| Formula | Symmetry | Theory | Remark | Result |
|---|---|---|---|---|
| PbTeO₄ | C2/c, no. 15 | r²SCAN | - | unit cell volume (Z = 4) 323.3 Å³ |
| PtAu5 | Cmmm | mBEEF | - | cell volume 198.2 Å³; number of formula units Z 2 |
| CdCN2 | R-3m | r2SCAN+D4 | - | unit cell volume (hexagonal axes) 156.5 Å³; number of atoms in the cell 12 |
| SnGeO₄ | Pmmm, no. 47 | BLYP | - | unit cell volume 144.9 Å³; number of formula units Z 2; volume per atom 12.08 Å³ |
| NbTaCN | P3m1, no. 156 | PET-OMat-S (machine-learned potential) | - | conventional cell volume (Z = 1) 44.15 Å³ |
| Tl₃AsSe₃ | R3m, no. 160 | SCAN | - | cell volume V (hexagonal axes) 627.0 Å³; number of atoms in the cell 21; volume per atom 29.86 Å³ |
| BaNbMnAs2 | I-4m2 | PET-OMat-S (machine-learned potential) | - | cell volume V 229.7 Å³; number of atoms in the cell 10; volume per atom 22.97 Å³ |
| FeNbTa₂Zr₂ | C2/m, no. 12 | GGA-PBEsol | - | conventional cell volume 217.2 Å³; number of formula units Z 2; volume per atom 18.10 Å³ |
| Ni₂MgO₄ | I4₁/a, no. 88 | LDA | doubtful | cell volume 268.5 Å³; number of formula units Z 4; volume per atom 9.588 Å³ |
| orthorhombic InLaO₃ | - | GGA-PBEsol | - | cell volume V 278.7 Å³; number of formula units Z 4; volume per atom 13.93 Å³ |
| GaFe₈Ge₂ | Immm, no. 71 | r²SCAN | - | volume of the unit cell (Z = 2) 282.5 Å³; volume per atom 12.84 Å³ |
| NiSCl | Pmmn, no. 59 | r2SCAN+rVV10 | - | volume of the unit cell (Z = 2) 107.4 Å³; volume per atom 17.90 Å³ |